compound; symmetry; system; method; remark; result
La3Ni2In3; C2/m; -; DFT (r2SCAN); -; "average volume of lanthanum atoms by Bader partitioning 24.7 Å³; average volume of nickel atoms by Bader partitioning 18.2 Å³; average volume of indium atoms by Bader partitioning 29.8 Å³"
double perovskite Ba2ErRuO6; -; at 600 K; DFT (r2SCAN); -; "cubic anharmonic force as a percentage of the harmonic force at classical thermal displacements 22; percent 4-phonon contribution to τ⁻¹ of heat-carrying phonons 22; wave-like tunneling share of κ_L in percent 11"
Hg3STe2; P3m1; -; PET-OMAD-S (machine-learned potential); -; min. optical phonon freq. at Γ (imag. as negative) 12.44 cm⁻¹
Zr4CN; Cmmm; +1% biaxial strain in the (010) plane; hybrid DFT (HSE06); without LO-TO splitting; highest optical phonon frequency at Γ 608 cm⁻¹
Na(H2S)(SeH); C2/m; -; r2SCAN+rVV10; -; net spin moment 0.00 μB per atom
LiAl2H7; C2/c; -; DFT (r2SCAN); -; "density 1.35 g cm⁻³; signed distance to the hull of all other phases (positive above) 7 meV/atom; energy of cohesion 2.67 eV/atom"
diamond cubic silicon; Fd-3m; Ga_Si–Cu_i pair; DFT (r2SCAN); -; binding energy of the complex (positive means attraction) for (Ga_Si–Cu_i) (q = 0) formed from Ga_Si (q = -1) + Cu_i (q = +1) 0.54 eV
weberite-type Y3TaO7; C222_1; point defect Ta_Y, site 8c at 0.23 0.27 0.26, in the growth that favours it most; r2SCAN with HSE06 band edges; further charges may be stable; formation energy (charge -4, Fermi level at VBM) 18.84 eV